DFT results

Formula	Space group	System	Theory	Result
(01-12) MnZr(BO3)2 surface	#148	terminated by a half layer of O, with a half layer of B2O2, a half layer of O and MnZr beneath	r2SCAN+U	displacement of surface oxygen atoms away from the middle of the slab -1.88 Å
Mg2CdO3	Cc	(010) surface, ending in MgCdO over O	r²SCAN	displacement of surface cadmium atoms away from the middle of the slab -0.14 Å; displacement of surface magnesium atoms away from the middle of the slab -0.18 Å; displacement of surface oxygen atoms away from the middle of the slab -0.06 Å
(1-10) Y3CuO6 surface	#2	O-terminated, with O and O beneath	r²SCAN	displacement of surface oxygen atoms away from the middle of the slab -0.06 Å
(101) NbSiSb surface	#129	Sb-terminated, with Si beneath	r²SCAN	displacement of surface antimony atoms away from the middle of the slab 0.07 Å
(130) Ba2MgAs2 surface	#36	Ba-terminated, with Mg beneath	r2SCAN+rVV10	displacement of surface barium atoms away from the middle of the slab 0.12 Å
MnGa2F6	C2/c	(010) surface, ending in 2 F over 2 F and 2 Ga	r2SCAN+U	displacement of surface fluorine atoms away from the middle of the slab -0.85 Å
Sr(XeF2)3(PF6)2	C2/m	(001) surface, ending in F over F (out of Xe2F), F2P, F, F, 2 F, 2 Xe (out of Xe2F), 2 F, Sr and 2 F	r2SCAN+rVV10	displacement of surface fluorine atoms away from the middle of the slab -0.05 Å
(112) Ca2PdPt3Ge4 surface	#115	PtGe-terminated, with Ca2PdPtGe2 beneath	r²SCAN	displacement of surface platinum atoms away from the middle of the slab -0.38 Å; displacement of surface germanium atoms away from the middle of the slab -0.09 Å
(101) BaPd2Sb2 surface	#139	Sb-terminated, with Pd beneath	r2SCAN+rVV10	displacement of surface antimony atoms away from the middle of the slab 0.06 Å
CsYP2O7	P21/c	(110) surface, ending in O over CsO and Cs	r²SCAN	displacement of surface oxygen atoms away from the middle of the slab 0.05 Å
(0001) CaAs2O6 surface	#162	terminated by a half layer of Ca, with 3 O beneath	r²SCAN	displacement of surface calcium atoms away from the middle of the slab -0.45 Å
ZnPt2AuO6	Cmmm	(021) surface, ending in 2 O over O	r²SCAN	displacement of surface oxygen atoms away from the middle of the slab -0.06 Å